Compound	Case	Theory	Remark	Result
amorphous ZrO2	S on Zr's site, mean over sites, Fermi level at the valence band's top, against orthorhombic S8 and ω-Zr	DFT-r2SCAN	the same calculation in HSE06 failed its lab check; a learned potential made the glass	formation energy of the +2 charge state 5.12 eV; formation energy of the +1 charge state 8.10 eV; formation energy of the 0 charge state 8.63 eV; formation energy of the -1 charge state 11.68 eV
a-O-Ga (40 at.% Ga, balance O)	Mg interstitial (Mg$_{\mathrm{i}}$), averaged over sites, E$_F$ = E$_{VBM}$, μ_Mg from hcp Mg	DFT-r2SCAN	the same calculation in HSE06 failed its lab check; a learned potential made the glass; only 1 of 6 sites gave a value	formation energy of the +1 charge state -2.02 eV
a-O-La (40 at.% La, balance O)	Ca substituting for La (CaLa), E$_F$ = E$_{VBM}$, μ_Ca = E(fcc Ca), μ_La = E(dhcp La), energies per atom, average over sites	DFT-r2SCAN	the same calculation in HSE06 failed its lab check; a learned potential made the glass	formation energy of the 0 charge state 3.33 eV; formation energy of the -1 charge state 3.47 eV
hydrogenated amorphous silicon, with 10% H	Al substituting for Si (AlSi), site-mean value, Fermi energy at the valence band edge, chemical potentials set by face-centered cubic aluminum and by elemental silicon	DFT-r2SCAN	the same calculation in HSE06 failed its lab check in oxides; a learned potential made the glass	formation energy of the 0 charge state 0.69 eV; formation energy of the -1 charge state 1.00 eV
a-O-Al-Hf (25 at.% Al and 12.5 at.% Hf, balance O)	N substituting for O (NO), arithmetic mean over sites, Fermi level at E$_V$, with respect to molecular N$_2$ and molecular O$_2$	DFT-HSE06	this method failed its lab check; a learned potential made the glass	formation energy of the +1 charge state 3.80 eV; formation energy of the 0 charge state 5.47 eV; formation energy of the -1 charge state 7.60 eV
a-O-La-Si (18.2 at.% La and 18.2 at.% Si, balance O)	La-site vacancy (VLa), mean over sites, Fermi level at the valence band's top, against double hcp La	DFT-r2SCAN	the same calculation in HSE06 failed its lab check; a learned potential made the glass	formation energy of the -1 charge state 12.18 eV; formation energy of the -2 charge state 13.81 eV; formation energy of the -3 charge state 14.72 eV
amorphous In2O3	C on O's site, mean over sites, Fermi level at the valence band's top, against graphite and O2 molecules	DFT-r2SCAN	the same calculation in HSE06 failed its lab check; a learned potential made the glass; only 3 of 6 sites gave a value	formation energy of the 0 charge state 6.61 eV
a-O-Si (33.3 at.% Si, balance O)	Sb substituting for Si (SbSi), site-mean value, ε$_F$ = 0 at VBM, reference phases: antimony (rhombohedral) and elemental silicon	DFT-r2SCAN	the same calculation in HSE06 failed its lab check; a learned potential made the glass	formation energy of the +1 charge state 4.53 eV; formation energy of the 0 charge state 6.34 eV; formation energy of the -1 charge state 9.01 eV
a-O-Hf (33.3 at.% Hf, balance O)	W substituting for Hf (WHf), site average, Fermi energy at the valence-band edge, relative to body-centred cubic tungsten and hexagonal close-packed hafnium	DFT-r2SCAN	the same calculation in HSE06 failed its lab check; a learned potential made the glass	formation energy of the +2 charge state 1.13 eV; formation energy of the +1 charge state 3.45 eV; formation energy of the 0 charge state 6.37 eV; formation energy of the -1 charge state 10.03 eV
amorphous ZnSnO3	interstitial H, mean over sites, Fermi level at the valence band's top, against H2 molecules	DFT-HSE06	this method failed its lab check; a learned potential made the glass	formation energy of the +1 charge state -3.32 eV
a-O-Y (40 at.% Y, balance O)	Na interstitial (Na$_{\mathrm{i}}$), site-averaged, E$_F$ at the VBM, referenced to bcc Na	DFT-r2SCAN	the same calculation in HSE06 failed its lab check; a learned potential made the glass	formation energy of the +1 charge state -2.44 eV; formation energy of the 0 charge state 1.40 eV
a-O-Zr-Al (18.2 at.% Zr and 18.2 at.% Al, balance O)	Cu interstitial (Cu$_{\mathrm{i}}$), averaged over sites, Fermi level at top of valence band, copper in equilibrium with its fcc metal	DFT-r2SCAN	the same calculation in HSE06 failed its lab check; a learned potential made the glass	formation energy of the +3 charge state -2.05 eV; formation energy of the +2 charge state -1.90 eV; formation energy of the +1 charge state -0.53 eV; formation energy of the 0 charge state 3.16 eV; formation energy of the -1 charge state 6.39 eV
a-O-In-Ga-Zn (14.3 at.% In, 14.3 at.% Ga and 14.3 at.% Zn, balance O)	La substituting for In (LaIn), mean over sites, Fermi level at the valence band's top, against double hcp La and tetragonal In	DFT-r2SCAN	the same calculation in HSE06 failed its lab check; a learned potential made the glass	formation energy of the +1 charge state -4.60 eV; formation energy of the 0 charge state -4.76 eV